Computed values

Sr2Y3Sn4 (P21/c) / r2SCAN / energy above the convex hull: 0.0 meV atom⁻¹ / cohesion energy: 4.10 eV/atom / total DOS at the Fermi energy: 0.24 per eV per atom / band-structure Sommerfeld coefficient γ_band: 5.13 mJ/(mol K²) / density ρ: 5.47 g/cm^3 / energy of formation including the spin-orbit interaction: -0.876 eV/atom
Sr2CrPt4Ge3 (P-4m2) / r2SCAN / energy above the convex hull: 55 meV atom⁻¹ / cohesion energy: 4.91 eV/atom / total DOS at the Fermi energy: 0.43 per eV per atom / band-structure Sommerfeld coefficient γ_band: 10.2 mJ/(mol K²) / density ρ: 10.4 g/cm^3 / energy of formation including the spin-orbit interaction: -0.747 eV/atom
antiperovskite La3InC / r2SCAN / energy above the convex hull: 5 meV atom⁻¹ / cohesion energy: 4.82 eV/atom / total DOS at the Fermi energy: 0.55 per eV per atom / band-structure Sommerfeld coefficient γ_band: 6.50 mJ/(mol K²) / density ρ: 6.23 g/cm^3
Sc4SbAs2Se (P2/m) / r2SCAN / energy above the convex hull: 22 meV atom⁻¹ / cohesion energy: 4.92 eV/atom / total DOS at the Fermi energy: 0.27 per eV per atom / band-structure Sommerfeld coefficient γ_band: 5.12 mJ/(mol K²) / density ρ: 5.07 g/cm^3 / energy of formation including the spin-orbit interaction: -1.552 eV/atom
YPt3As (I4mm) / r2SCAN / energy above the convex hull: 68 meV atom⁻¹ / cohesion energy: 5.72 eV/atom / total DOS at the Fermi energy: 0.39 per eV per atom / band-structure Sommerfeld coefficient γ_band: 4.65 mJ/(mol K²) / density ρ: 13.62 g/cm^3 / energy of formation including the spin-orbit interaction: -0.889 eV/atom
Co3Rh3Pt2 (Pmmm) / r2SCAN / energy above the convex hull: 29 meV atom⁻¹ / cohesion energy: 5.28 eV/atom / total DOS at the Fermi energy: 0.90 per eV per atom / band-structure Sommerfeld coefficient γ_band: 16.88 mJ/(mol K²) / density ρ: 13.59 g/cm^3 / energy of formation including the spin-orbit interaction: -0.049 eV/atom
Er2CuGe6 (Amm2) / r2SCAN / energy above the convex hull: 69 meV atom⁻¹ / total DOS at the Fermi energy: 0.21 per eV per atom / band-structure Sommerfeld coefficient γ_band: 4.41 mJ/(mol K²) / density ρ: 8.09 g/cm^3
Zr6IrGe2 (P-62m) / r2SCAN / energy above the convex hull: 63 meV atom⁻¹ / cohesion energy: 6.18 eV/atom / total DOS at the Fermi energy: 1.11 per eV per atom / band-structure Sommerfeld coefficient γ_band: 23.40 mJ/(mol K²) / density ρ: 8.06 g/cm^3 / energy of formation including the spin-orbit interaction: -0.732 eV/atom
NbMnRh2 (Pmmn) / r2SCAN / energy above the convex hull: 0.0 meV atom⁻¹ / cohesion energy: 5.61 eV/atom / total DOS at the Fermi energy: 0.64 per eV per atom / band-structure Sommerfeld coefficient γ_band: 6.00 mJ/(mol K²) / density ρ: 9.90 g/cm^3
Sr3Au6Sn5 (Pmmn) / r2SCAN / energy above the convex hull: 22 meV atom⁻¹ / cohesion energy: 3.60 eV/atom / total DOS at the Fermi energy: 0.36 per eV per atom / band-structure Sommerfeld coefficient γ_band: 11.9 mJ/(mol K²) / density ρ: 9.95 g/cm^3 / energy of formation including the spin-orbit interaction: -0.590 eV/atom
LaCu2InSn (P4/nmm) / r2SCAN / energy above the convex hull: 0.0 meV atom⁻¹ / cohesion energy: 3.96 eV/atom / total DOS at the Fermi energy: 0.40 per eV per atom / band-structure Sommerfeld coefficient γ_band: 4.75 mJ/(mol K²) / density ρ: 7.76 g/cm^3 / energy of formation including the spin-orbit interaction: -0.489 eV/atom
Cs2KSb2 (C2/c) / r2SCAN+rVV10 / energy above the convex hull: 72 meV atom⁻¹ / cohesion energy: 2.15 eV/atom / total DOS at the Fermi energy: 0.28 per eV per atom / band-structure Sommerfeld coefficient γ_band: 3.35 mJ/(mol K²) / density ρ: 3.82 g/cm^3 / energy of formation including the spin-orbit interaction: -0.548 eV/atom
Ag2Au4In (I4/mmm) / r2SCAN / energy above the convex hull: 83 meV atom⁻¹ / cohesion energy: 3.17 eV/atom / total DOS at the Fermi energy: 0.29 per eV per atom / band-structure Sommerfeld coefficient γ_band: 4.76 mJ/(mol K²) / density ρ: 13.85 g/cm^3 / energy of formation including the spin-orbit interaction: -0.041 eV/atom
Au3Sb2 (Ibam) / r2SCAN / energy above the convex hull: 55 meV atom⁻¹ / cohesion energy: 3.05 eV/atom / total DOS at the Fermi energy: 0.41 per eV per atom / band-structure Sommerfeld coefficient γ_band: 4.85 mJ/(mol K²) / density ρ: 12.29 g/cm^3 / energy of formation including the spin-orbit interaction: 0.022 eV/atom
Nb3Ru2 (P4/mmm) / r2SCAN / energy above the convex hull: 74 meV atom⁻¹ / cohesion energy: 6.59 eV/atom / total DOS at the Fermi energy: 0.99 per eV per atom / band-structure Sommerfeld coefficient γ_band: 11.70 mJ/(mol K²) / density ρ: 9.85 g/cm^3
KNiBr4 (P-1) / r2SCAN+U+rVV10 / energy above the convex hull: 123 meV atom⁻¹ / total DOS at the Fermi energy: 0.26 per eV per atom / band-structure Sommerfeld coefficient γ_band: 3.72 mJ/(mol K²) / density ρ: 4.15 g/cm^3
Nb2RuAu (I4/mmm) / r2SCAN / energy above the convex hull: 48 meV atom⁻¹ / cohesion energy: 5.84 eV/atom / total DOS at the Fermi energy: 0.76 per eV per atom / band-structure Sommerfeld coefficient γ_band: 7.12 mJ/(mol K²) / density ρ: 12.3 g/cm^3 / energy of formation including the spin-orbit interaction: -0.227 eV/atom
Pu7AsCl12 (R-3) / r2SCAN+U / energy above the convex hull: 36 meV atom⁻¹ / total DOS at the Fermi energy: 0.37 per eV per atom / band-structure Sommerfeld coefficient γ_band: 17.2 mJ/(mol K²) / density ρ: 5.51 g/cm^3 / DOS at the Fermi level (SOC included): 0.73 per eV per atom
SrPd5H8 (P1) / r2SCAN / energy above the convex hull: 55 meV atom⁻¹ / cohesion energy: 3.14 eV/atom / total DOS at the Fermi energy: 0.08 per eV per atom / band-structure Sommerfeld coefficient γ_band: 2.5 mJ/(mol K²) / density ρ: 6.57 g/cm^3
Ba3Rh2Hg2 (C2/m) / r2SCAN / energy above the convex hull: 0.0 meV atom⁻¹ / cohesion energy: 2.99 eV/atom / total DOS at the Fermi energy: 0.76 per eV per atom / band-structure Sommerfeld coefficient γ_band: 12.53 mJ/(mol K²) / density ρ: 7.55 g/cm^3 / energy of formation including the spin-orbit interaction: -0.459 eV/atom
Ni8Al2Sn (C2/m) / r2SCAN / energy above the convex hull: 82 meV atom⁻¹ / cohesion energy: 4.61 eV/atom / total DOS at the Fermi energy: 0.76 per eV per atom / band-structure Sommerfeld coefficient γ_band: 19.6 mJ/(mol K²) / density ρ: 8.30 g/cm^3 / energy of formation including the spin-orbit interaction: -0.275 eV/atom
Sr3Mg2Zn9 (Immm) / r2SCAN / energy above the convex hull: 8 meV atom⁻¹ / cohesion energy: 1.80 eV/atom / total DOS at the Fermi energy: 0.40 per eV per atom / band-structure Sommerfeld coefficient γ_band: 13.2 mJ/(mol K²) / density ρ: 5.10 g/cm^3
Ta4FeSi (P4/mcc) / r2SCAN / energy above the convex hull: 43 meV atom⁻¹ / cohesion energy: 7.17 eV/atom / total DOS at the Fermi energy: 0.69 per eV per atom / band-structure Sommerfeld coefficient γ_band: 9.72 mJ/(mol K²) / density ρ: 13.99 g/cm^3 / energy of formation including the spin-orbit interaction: -0.321 eV/atom
LaBi2 (Cmmm) / r2SCAN+rVV10 / energy above the convex hull: 23 meV atom⁻¹ / cohesion energy: 3.97 eV/atom / total DOS at the Fermi energy: 0.44 per eV per atom / band-structure Sommerfeld coefficient γ_band: 3.12 mJ/(mol K²) / density ρ: 9.68 g/cm^3 / energy of formation including the spin-orbit interaction: -0.863 eV/atom
In3SnO6 (R-3) / r2SCAN / energy above the convex hull: 107 meV atom⁻¹ / cohesion energy: 4.45 eV/atom / total DOS at the Fermi energy: 0.09 per eV per atom / band-structure Sommerfeld coefficient γ_band: 2.0 mJ/(mol K²) / density ρ: 6.88 g/cm^3 / energy of formation including the spin-orbit interaction: -1.697 eV/atom
Ca3Pd4Zn2 (C2/m) / r2SCAN / energy above the convex hull: 37 meV atom⁻¹ / cohesion energy: 3.51 eV/atom / total DOS at the Fermi energy: 0.37 per eV per atom / band-structure Sommerfeld coefficient γ_band: 7.83 mJ/(mol K²) / density ρ: 6.01 g/cm^3
Li5ScPd6 (Cmmm) / r2SCAN / energy above the convex hull: 0.0 meV atom⁻¹ / cohesion energy: 3.58 eV/atom / total DOS at the Fermi energy: 0.21 per eV per atom / band-structure Sommerfeld coefficient γ_band: 6.0 mJ/(mol K²) / density ρ: 7.19 g/cm^3
SrFe3Ge2 (P6_3/mmc) / r2SCAN / energy above the convex hull: 61 meV atom⁻¹ / cohesion energy: 4.16 eV/atom / total DOS at the Fermi energy: 0.55 per eV per atom / band-structure Sommerfeld coefficient γ_band: 7.74 mJ/(mol K²) / density ρ: 6.26 g/cm^3
Pt2RhTe6 (P-31m) / r2SCAN+rVV10 / energy above the convex hull: 0.0 meV atom⁻¹ / cohesion energy: 4.14 eV/atom / total DOS at the Fermi energy: 0.17 per eV per atom / band-structure Sommerfeld coefficient γ_band: 3.69 mJ/(mol K²) / density ρ: 9.44 g/cm^3 / energy of formation including the spin-orbit interaction: -0.442 eV/atom
ScNi8 (I4/mmm) / r2SCAN / energy above the convex hull: 64 meV atom⁻¹ / cohesion energy: 4.70 eV/atom / total DOS at the Fermi energy: 0.82 per eV per atom / band-structure Sommerfeld coefficient γ_band: 17.46 mJ/(mol K²) / density ρ: 8.34 g/cm^3
Ir3In7 (Im-3m) / r2SCAN / energy above the convex hull: 20 meV atom⁻¹ / cohesion energy: 4.07 eV/atom / total DOS at the Fermi energy: 0.40 per eV per atom / band-structure Sommerfeld coefficient γ_band: 9.4 mJ/(mol K²) / density ρ: 10.87 g/cm^3 / energy of formation including the spin-orbit interaction: -0.250 eV/atom
BaAu3Zn2 (Cmcm) / r2SCAN / energy above the convex hull: 0.0 meV atom⁻¹ / cohesion energy: 3.12 eV/atom / total DOS at the Fermi energy: 0.36 per eV per atom / band-structure Sommerfeld coefficient γ_band: 5.04 mJ/(mol K²) / density ρ: 10.97 g/cm^3 / energy of formation including the spin-orbit interaction: -0.581 eV/atom